Simulation summary

Ba2AgAuSb2 (space group P-6m2) / r2SCAN+rVV10 / volume-specific absorption cross-section σ_abs/V of a small sphere in H₂O (400–700 nm) 15 μm²/μm³ / volume-specific absorption cross-section σ_abs/V of a small sphere in H₂O (700–1350 nm) 1.4 μm²/μm³
inverse perovskite InLu₃N / DFT (r2SCAN) / volume-specific absorption cross-section σ_abs/V of a small sphere in H₂O (400–700 nm) 12 μm²/μm³ / volume-specific absorption cross-section σ_abs/V of a small sphere in H₂O (700–1350 nm) 1.5 μm²/μm³
Th2Al7 (space group Pbam) / DFT (r2SCAN) / volume-specific absorption cross-section σ_abs/V of a small sphere in H₂O (400–700 nm) 9.6 μm²/μm³ / volume-specific absorption cross-section σ_abs/V of a small sphere in H₂O (700–1350 nm) 2.8 μm²/μm³
Ru₅Zr₂GeB₂ (space group P4/mbm) / DFT (r2SCAN) / volume-specific absorption cross-section σ_abs/V of a small sphere in H₂O (400–700 nm) 7.8 μm²/μm³ / volume-specific absorption cross-section σ_abs/V of a small sphere in H₂O (700–1350 nm) 4.4 μm²/μm³
RhLa₂Si₃ (space group Fmmm) / DFT (r2SCAN) / volume-specific absorption cross-section σ_abs/V of a small sphere in H₂O (400–700 nm) 13 μm²/μm³ / volume-specific absorption cross-section σ_abs/V of a small sphere in H₂O (700–1350 nm) 5.6 μm²/μm³
MnCoRuSb (space group F-43m) / DFT (r2SCAN) / volume-specific absorption cross-section σ_abs/V of a small sphere in H₂O (400–700 nm) 9.0 μm²/μm³ / volume-specific absorption cross-section σ_abs/V of a small sphere in H₂O (700–1350 nm) 6.1 μm²/μm³
PdRuLa₂C (space group P4/mmm) / DFT (r2SCAN) / volume-specific absorption cross-section σ_abs/V of a small sphere in H₂O (400–700 nm) 21 μm²/μm³ / volume-specific absorption cross-section σ_abs/V of a small sphere in H₂O (700–1350 nm) 7.0 μm²/μm³
TiCuRbSe₂S (space group Cmcm) / DFT (r2SCAN) / volume-specific absorption cross-section σ_abs/V of a small sphere in H₂O (400–700 nm) 18 μm²/μm³ / volume-specific absorption cross-section σ_abs/V of a small sphere in H₂O (700–1350 nm) 4.5 μm²/μm³
Cu₄Pd₃Ti₂ (space group C2/m) / DFT (r2SCAN) / volume-specific absorption cross-section σ_abs/V of a small sphere in H₂O (400–700 nm) 9.7 μm²/μm³ / volume-specific absorption cross-section σ_abs/V of a small sphere in H₂O (700–1350 nm) 3.8 μm²/μm³
Al₂Zr₅Sc (space group Pbam) / DFT (r2SCAN) / volume-specific absorption cross-section σ_abs/V of a small sphere in H₂O (400–700 nm) 15 μm²/μm³ / volume-specific absorption cross-section σ_abs/V of a small sphere in H₂O (700–1350 nm) 4.2 μm²/μm³
IrBiTe (space group P2₁/c) / r2SCAN+rVV10 / volume-specific absorption cross-section σ_abs/V of a small sphere in H₂O (400–700 nm) 7.9 μm²/μm³ / volume-specific absorption cross-section σ_abs/V of a small sphere in H₂O (700–1350 nm) 1.7 μm²/μm³
CaLaRhPt (space group Amm2) / DFT (r2SCAN) / volume-specific absorption cross-section σ_abs/V of a small sphere in H₂O (400–700 nm) 14 μm²/μm³ / volume-specific absorption cross-section σ_abs/V of a small sphere in H₂O (700–1350 nm) 4.2 μm²/μm³